DFT results

- perovskite KNiF₃, +1.5% biaxial strain in the (001) plane: WC net magnetic moment μ 0.00 μB/atom
- RbScHBP₂O₉ in P1̄: r2SCAN pressure coefficient of the band gap dE_g/dP 60.2 meV/GPa, calculated ∂Eg/∂(ln V) -3.39 eV, calculated dE_g^dir/d ln V -3.64 eV, B 56.3 GPa